First-principles data

crystal  symmetry  theory  result
Ba₄Zn₆AlTlSn₈  I4̄2m  PET-OMat-S (machine-learned potential)  cell volume (Z = 2) 1100 Å³
Ta₂CN  R3̄m  r2SCAN  volume of the unit cell (hexagonal axes) 131.6 Å³; number of atoms in the cell 12
Nb₄Ru  C2/m  r2SCAN  cell volume V 170.1 Å³; number of atoms in the cell 10; volume per atom 17.01 Å³
theophrastite (H₂NiO₂)  -  r²SCAN+rVV10  cell volume 37.18 Å³; number of formula units Z 1
SbTe₃  C2/m  r²SCAN+rVV10  unit cell volume (Z = 2) 250.0 Å³
Zn₂SSe  Cm  PET-OMAD-S (machine-learned potential)  unit-cell volume (16 atoms) 332.1 Å³; volume per atom 20.75 Å³
Ta₅Al  Cmmm  PET-OMat-S (machine-learned potential)  unit cell volume 214.3 Å³; number of atoms in the cell 12
Ti₂V₂Pd  I4/mmm  r2SCAN  volume of the unit cell 147.5 Å³; number of atoms in the cell 10
SrTiNiAs2  I-4m2  optB86b-vdW  cell volume V 200.4 Å³; number of formula units Z 2; volume per atom 20.04 Å³
Ti₂Co₂Cu₂GaAl  P4̄m2  SOGGA  conventional cell volume 99.54 Å³; number of atoms in the cell 8
ScGa₃Al₂As₆  P3m1  PBEsol  cell volume 282.4 Å³; number of atoms in the cell 12
NaLi₂Sb  Fm3̄m  r²SCAN+rVV10  unit cell volume 311.7 Å³; number of atoms in the cell 16; volume per atom 19.48 Å³
zinc blende ZnS  -  PBEsol  unit cell volume 153.8 Å³; number of atoms in the cell 8; volume per atom 19.22 Å³
L12 Pd3Au  Pm-3m  PET-OMat-S (machine-learned potential)  unit cell volume 63.70 Å³; number of formula units Z 1
Ba₃HfSn₂O₉  P4/mmm  MACE-MPA-0 (machine-learned potential)  unit-cell volume (Z = 1) 220.7 Å³
antiperovskite La₃InN  Pm3̄m  r2SCAN  cell volume (Z = 1) 135.8 Å³
ScLu₂AlO₆  C2/m  PBEsol  volume of the unit cell (20 atoms) 220.5 Å³
La2ScGaO6  Fm-3m  PBE  unit cell volume (40 atoms) 510.0 Å³
Na₂Sc₃Cl₈  Cm  r2SCAN  unit cell volume 628.4 Å³; number of formula units Z 2
LiRaAgAs₂  F222  SCAN+rVV10  unit cell volume (Z = 4) 463.2 Å³; volume per atom 23.16 Å³
HfMn₄In  F4̄3m  r2SCAN  unit cell volume (Z = 4) 385.7 Å³
Na₂Ag₄S₃  C2/m  PET-OMAD-S (machine-learned potential)  unit cell volume 705.6 Å³; number of formula units Z 4
TaSbSe₅  I4mm  PBE  unit cell volume (14 atoms) 657.6 Å³; volume per atom 46.97 Å³
GeSe  P1̄  r²SCAN+D3(BJ)  volume of the conventional unit cell 110.8 Å³; number of atoms in the cell 4